Crystal	Symmetry	System	Functional	Remark	Result
hexagonal YMnC2	P63/mmc, No. 194	-	r2SCAN	-	wavelength (dip in reflectance) 540 nm; reflectance (dip in reflectance) 30 %
CaAuAl3	I4mm	-	r2SCAN	-	interband ε2 (0.5 eV) 34; interband ε2 (0.75 eV) 17; interband ε2 (1 eV) 19; interband ε2 (1.25 eV) 23; interband ε2 (1.5 eV) 19; interband ε2 (2 eV) 25
Fe2IrSi	P4mm	-	r2SCAN	-	states at the Fermi level per eV per atom of its element (Fe 3d) 0.33; states at the Fermi level per eV per atom of its element (Ir 5d) 0.23; states at the Fermi level per eV per atom of its element (Si 3p) 0.12
orthorhombic Pb3IrO7	Cmcm, No. 63	-	r2SCAN	-	net moment 0.0 μB/atom
Ba3Ti2O7	Fmm2	N on O's site, site 16e at 0.24 0.09 0.27	r2SCAN with HSE06 band edges	-	zero phonon line (electron capture at charge 0) 2.13 eV; relaxation energy (electron capture at charge 0) 1.06 eV; mean phonon energy (electron capture at charge 0) 58 meV; lower bound on the Huang Rhys factor (electron capture at charge 0) 18.3; classical barrier to nonradiative capture (electron capture at charge 0) 0.27 eV; emission peak if radiative (electron capture at charge 0) 1.06 eV
hexagonal Y2RhSi3	P6/mmm, No. 191	-	r2SCAN	-	mean Bader basin volume (Y) 15.2 Å³; mean Bader basin volume (Rh) 24.0 Å³; mean Bader basin volume (Si) 20.2 Å³
orthorhombic TaV2Ni6Cd3	Cmmm, No. 65	-	PBEsol	without LO-TO splitting	top optical phonon 276 cm-1
monoclinic Mg2BN2Br	C2/c, No. 15	-	r2SCAN	-	volume 15 Å³/atom
orthorhombic AuTa2S4	Imm2, No. 44	-	r2SCAN	with most of the surface rearranged	elongation of the equilibrium shape 1.12; flatness of the equilibrium shape 1.31; share of the equilibrium shape on its main form of face 33 %; mean surface energy of the equilibrium shape 0.76 J/m²; formation energy of a 5 nm particle -0.876 eV per atom; sphericity of the equilibrium shape 0.92
trigonal ordered Cd0.5Zn0.5Se0.5S0.5	P3m1, No. 156	T/K = 300	r2SCAN	-	lattice thermal conductivity (a) 11 W/(m K); lattice thermal conductivity (b) 11 W/(m K); lattice thermal conductivity (c) 9.9 W/(m K)
Li2Ag2Ge	R-3m	-	r2SCAN	-	energy of formation -0.2 eV/atom
L21 Co2FeAl(111)/hexagonal CdS(10-10)	-	-	r2SCAN+rVV10	-	shortest distance across 2.17 Å; interface dipole -0.981 eV